r2SCAN meta-GGA gives ScZn2Ge3 (space group Pmm2) a unit cell volume of 1279 Å³ and a number of formula units Z of 12.
HSE06 hybrid DFT gives AgCuGa2Se4 (space group I-42m) a unit cell volume of 376.7 Å³, a number of formula units Z of 2 and a volume per atom of 23.55 Å³.